Computed values

InBa2AsS5 [Cmc2_1, #36], p-type transport by HSE06 with spin–orbit coupling → 600 K Seebeck coefficient when doped to 1e+18 carriers per cubic centimeter 655 μV/K, 600 K Seebeck coefficient when doped to 1e+19 carriers per cubic centimeter 456 μV/K, 600 K Seebeck coefficient when doped to 1e+20 carriers per cubic centimeter 259 μV/K, 600 K Seebeck coefficient when doped to 1e+21 carriers per cubic centimeter 73 μV/K
AuK2P [Cmcm, #63], p-type transport by HSE06 with spin–orbit coupling → 600 K Seebeck coefficient when doped to 1e+18 carriers per cubic centimeter 738 μV/K, 600 K Seebeck coefficient when doped to 1e+19 carriers per cubic centimeter 540 μV/K, 600 K Seebeck coefficient when doped to 1e+20 carriers per cubic centimeter 343 μV/K, 600 K Seebeck coefficient when doped to 1e+21 carriers per cubic centimeter 154 μV/K
LiPF6 (lithium hexafluorophosphate) [R-3, #148], p-type transport by HSE06 with spin–orbit coupling (remark: The holes are so heavy that they may hop rather than move in bands, which the calculation assumes) → 600 K Seebeck coefficient when doped to 1e+18 carriers per cubic centimeter 942 μV/K, 600 K Seebeck coefficient when doped to 1e+19 carriers per cubic centimeter 744 μV/K, 600 K Seebeck coefficient when doped to 1e+20 carriers per cubic centimeter 545 μV/K, 600 K Seebeck coefficient when doped to 1e+21 carriers per cubic centimeter 346 μV/K
BeCdS2 [P-4m2, #115], electrons as charge carriers by HSE06 with spin–orbit coupling → 600 K Seebeck coefficient when doped to 1e+18 carriers per cubic centimeter -408 μV/K, 600 K Seebeck coefficient when doped to 1e+19 carriers per cubic centimeter -217 μV/K, 600 K Seebeck coefficient when doped to 1e+20 carriers per cubic centimeter -73 μV/K
MgBi4O8 [P-1, #2], p-type transport by HSE06 with spin–orbit coupling → 600 K Seebeck coefficient when doped to 1e+18 carriers per cubic centimeter 719 μV/K, 600 K Seebeck coefficient when doped to 1e+19 carriers per cubic centimeter 521 μV/K, 600 K Seebeck coefficient when doped to 1e+20 carriers per cubic centimeter 326 μV/K, 600 K Seebeck coefficient when doped to 1e+21 carriers per cubic centimeter 144 μV/K
Cd(BH4)2 [P42nm], electrons by r2SCAN with spin–orbit coupling → 600 K Seebeck coefficient when doped to 1e+18 carriers per cubic centimeter -482 μV/K, 600 K Seebeck coefficient when doped to 1e+19 carriers per cubic centimeter -288 μV/K, 600 K Seebeck coefficient when doped to 1e+20 carriers per cubic centimeter -130 μV/K
Sr3Ga3TaSi2O14 (STGS) [P321, #150], electrons as charge carriers by r2SCAN with spin–orbit coupling → 600 K Seebeck coefficient when doped to 1e+18 carriers per cubic centimeter -570 μV/K, 600 K Seebeck coefficient when doped to 1e+19 carriers per cubic centimeter -374 μV/K, 600 K Seebeck coefficient when doped to 1e+20 carriers per cubic centimeter -194 μV/K, 600 K Seebeck coefficient when doped to 1e+21 carriers per cubic centimeter -74 μV/K
Li4GeO4 (lithium orthogermanate) [Cmcm, #63], electrons as charge carriers by HSE06 with spin–orbit coupling → 600 K Seebeck coefficient when doped to 1e+18 carriers per cubic centimeter -512 μV/K, 600 K Seebeck coefficient when doped to 1e+19 carriers per cubic centimeter -316 μV/K, 600 K Seebeck coefficient when doped to 1e+20 carriers per cubic centimeter -138 μV/K
NbSeBr3 [P2/c, #13], p-type transport by r2SCAN with spin–orbit coupling (remark: The undoped crystal's own electrons and holes change the coefficient by 10 μV/K or more up to 10¹⁹ per cm³ at 900 K, and the second set's often at heavier doping and lower temperature too. Those values hang on the gap, and on giving electrons and holes the same relaxation time. r2SCAN usually makes a gap too narrow. HSE06 gives these bands a gap of 1.68 eV) → 600 K Seebeck coefficient when doped to 1e+18 carriers per cubic centimeter 678 μV/K, 600 K Seebeck coefficient when doped to 1e+19 carriers per cubic centimeter 482 μV/K, 600 K Seebeck coefficient when doped to 1e+20 carriers per cubic centimeter 286 μV/K, 600 K Seebeck coefficient when doped to 1e+21 carriers per cubic centimeter 103 μV/K
TiAgLaO4 [P4/nmm, #129], electrons as charge carriers by r2SCAN with spin–orbit coupling → 600 K Seebeck coefficient when doped to 1e+18 carriers per cubic centimeter -551 μV/K, 600 K Seebeck coefficient when doped to 1e+19 carriers per cubic centimeter -354 μV/K, 600 K Seebeck coefficient when doped to 1e+20 carriers per cubic centimeter -166 μV/K
InNbO4 (indium niobate) [P2/c, #13], p-type transport by HSE06 with spin–orbit coupling → 600 K Seebeck coefficient when doped to 1e+18 carriers per cubic centimeter 808 μV/K, 600 K Seebeck coefficient when doped to 1e+19 carriers per cubic centimeter 610 μV/K, 600 K Seebeck coefficient when doped to 1e+20 carriers per cubic centimeter 413 μV/K, 600 K Seebeck coefficient when doped to 1e+21 carriers per cubic centimeter 226 μV/K
Li3RhH4 [Cmcm], holes by HSE06 with spin–orbit coupling → 600 K Seebeck coefficient when doped to 1e+18 carriers per cubic centimeter 732 μV/K, 600 K Seebeck coefficient when doped to 1e+19 carriers per cubic centimeter 534 μV/K, 600 K Seebeck coefficient when doped to 1e+20 carriers per cubic centimeter 335 μV/K, 600 K Seebeck coefficient when doped to 1e+21 carriers per cubic centimeter 132 μV/K
body-centered cubic silver phosphate, p-type transport by r2SCAN with spin–orbit coupling (remark: The undoped crystal's own electrons and holes change the coefficient by 10 μV/K or more up to 10¹⁸ per cm³ at 600 K and up to 10²⁰ at 900 K, and the second set's often at heavier doping and lower temperature too. Those values, of which some even have their sign reversed, hang on the gap, and on giving electrons and holes the same relaxation time. r2SCAN usually makes a gap too narrow. HSE06 gives these bands a gap of 1.76 eV) → 600 K Seebeck coefficient when doped to 1e+18 carriers per cubic centimeter 258 μV/K, 600 K Seebeck coefficient when doped to 1e+19 carriers per cubic centimeter 544 μV/K, 600 K Seebeck coefficient when doped to 1e+20 carriers per cubic centimeter 357 μV/K, 600 K Seebeck coefficient when doped to 1e+21 carriers per cubic centimeter 171 μV/K
Nb4Sr5O15 [P-3m1, #164], electrons as charge carriers by r2SCAN with spin–orbit coupling → 600 K Seebeck coefficient when doped to 1e+18 carriers per cubic centimeter -725 μV/K, 600 K Seebeck coefficient when doped to 1e+19 carriers per cubic centimeter -528 μV/K, 600 K Seebeck coefficient when doped to 1e+20 carriers per cubic centimeter -337 μV/K, 600 K Seebeck coefficient when doped to 1e+21 carriers per cubic centimeter -169 μV/K
Sr3Li4Ge2N6 [C2/m, #12], p-type transport by r2SCAN with spin–orbit coupling → 600 K Seebeck coefficient when doped to 1e+18 carriers per cubic centimeter 689 μV/K, 600 K Seebeck coefficient when doped to 1e+19 carriers per cubic centimeter 491 μV/K, 600 K Seebeck coefficient when doped to 1e+20 carriers per cubic centimeter 294 μV/K, 600 K Seebeck coefficient when doped to 1e+21 carriers per cubic centimeter 121 μV/K
6H-ZnS [P63mc], holes by r2SCAN with spin–orbit coupling → 600 K Seebeck coefficient when doped to 1e+18 carriers per cubic centimeter 664 μV/K, 600 K Seebeck coefficient when doped to 1e+19 carriers per cubic centimeter 466 μV/K, 600 K Seebeck coefficient when doped to 1e+20 carriers per cubic centimeter 274 μV/K
Sr7ZrB6O18 [R-3, #148], electrons as charge carriers by r2SCAN with spin–orbit coupling → 600 K Seebeck coefficient when doped to 1e+18 carriers per cubic centimeter -658 μV/K, 600 K Seebeck coefficient when doped to 1e+19 carriers per cubic centimeter -460 μV/K, 600 K Seebeck coefficient when doped to 1e+20 carriers per cubic centimeter -265 μV/K, 600 K Seebeck coefficient when doped to 1e+21 carriers per cubic centimeter -83 μV/K
SnZnLi2S4 [Pc, #7], electrons as charge carriers by HSE06 with spin–orbit coupling → 600 K Seebeck coefficient when doped to 1e+18 carriers per cubic centimeter -495 μV/K, 600 K Seebeck coefficient when doped to 1e+19 carriers per cubic centimeter -302 μV/K, 600 K Seebeck coefficient when doped to 1e+20 carriers per cubic centimeter -151 μV/K, 600 K Seebeck coefficient when doped to 1e+21 carriers per cubic centimeter -91 μV/K
zinc-blende AlP [F-43m], electrons by HSE06 with spin–orbit coupling → 600 K Seebeck coefficient when doped to 1e+18 carriers per cubic centimeter -546 μV/K, 600 K Seebeck coefficient when doped to 1e+19 carriers per cubic centimeter -350 μV/K, 600 K Seebeck coefficient when doped to 1e+20 carriers per cubic centimeter -166 μV/K, 600 K Seebeck coefficient when doped to 1e+21 carriers per cubic centimeter -54 μV/K
Na2Pt(OH)6 (sodium hexahydroxyplatinate) [P-3, #147], electrons as charge carriers by HSE06 with spin–orbit coupling → 600 K Seebeck coefficient when doped to 1e+18 carriers per cubic centimeter -736 μV/K, 600 K Seebeck coefficient when doped to 1e+19 carriers per cubic centimeter -538 μV/K, 600 K Seebeck coefficient when doped to 1e+20 carriers per cubic centimeter -340 μV/K, 600 K Seebeck coefficient when doped to 1e+21 carriers per cubic centimeter -153 μV/K
Al2MgSi2 [P-3m1, #164], electrons as charge carriers by r2SCAN with spin–orbit coupling (remark: The undoped crystal's own electrons and holes change the coefficient by 10 μV/K or more up to 10²⁰ per cm³ at 300 K, up to 10²¹ at 600 K and up to 10²¹ at 900 K, and the second set's often at heavier doping and lower temperature too. Those values hang on the overlap, and on giving electrons and holes the same relaxation time. r2SCAN can close a real gap. HSE06 gives these bands no gap) → 600 K Seebeck coefficient when doped to 1e+18 carriers per cubic centimeter -29 μV/K, 600 K Seebeck coefficient when doped to 1e+19 carriers per cubic centimeter -29 μV/K, 600 K Seebeck coefficient when doped to 1e+20 carriers per cubic centimeter -33 μV/K, 600 K Seebeck coefficient when doped to 1e+21 carriers per cubic centimeter -52 μV/K
CrB-type vanadium monoboride, p-type transport by HSE06 with spin–orbit coupling → 600 K Seebeck coefficient when doped to 1e+18 carriers per cubic centimeter -31 μV/K, 600 K Seebeck coefficient when doped to 1e+19 carriers per cubic centimeter -31 μV/K, 600 K Seebeck coefficient when doped to 1e+20 carriers per cubic centimeter -31 μV/K, 600 K Seebeck coefficient when doped to 1e+21 carriers per cubic centimeter -32 μV/K
LiSiBO4 [I-4, #82], p-type transport by HSE06 with spin–orbit coupling → 600 K Seebeck coefficient when doped to 1e+18 carriers per cubic centimeter 849 μV/K, 600 K Seebeck coefficient when doped to 1e+19 carriers per cubic centimeter 651 μV/K, 600 K Seebeck coefficient when doped to 1e+20 carriers per cubic centimeter 453 μV/K, 600 K Seebeck coefficient when doped to 1e+21 carriers per cubic centimeter 259 μV/K
TmBi (thulium bismuthide) [Fm-3m, #225], p-type transport by HSE06 → 600 K Seebeck coefficient when doped to 1e+18 carriers per cubic centimeter -11 μV/K, 600 K Seebeck coefficient when doped to 1e+19 carriers per cubic centimeter -11 μV/K, 600 K Seebeck coefficient when doped to 1e+20 carriers per cubic centimeter -9 μV/K, 600 K Seebeck coefficient when doped to 1e+21 carriers per cubic centimeter 11 μV/K